{"formula": "ReC2O2I2", "sg": "R-3, no. 148", "xc": "r2SCAN+rVV10", "elastic tensor component C11 [GPa]": 18.7, "elastic tensor component C12 [GPa]": 4.1, "elastic tensor component C13 [GPa]": 4.8, "elastic tensor component C33 [GPa]": 27.4, "elastic tensor component C44 [GPa]": 3.9, "elastic tensor component C14 [GPa]": 0.7}
{"formula": "Sn2NbO4", "sg": "P42/m", "xc": "DFT-r2SCAN", "mean atomic volume [Å3/atom]": 16.3}
{"formula": "ThMn12", "sg": "I-4m2, no. 119", "xc": "DFT-r2SCAN", "shear modulus of elasticity [GPa]": 56.4, "Young's modulus E [GPa]": 132, "Poisson coefficient": 0.17, "volumetric mass density [g/cc]": 7.00, "bulk modulus [GPa]": 67.4, "universal elastic anisotropy index": 0.40}
{"formula": "CaZn5Ga7", "sg": "Imm2, no. 44", "xc": "DFT-r2SCAN", "spectral extent of optical hyperbolicity [eV]": 0.00, "avg. Im ε_inter for λ from 800 to 2500 nm": 107}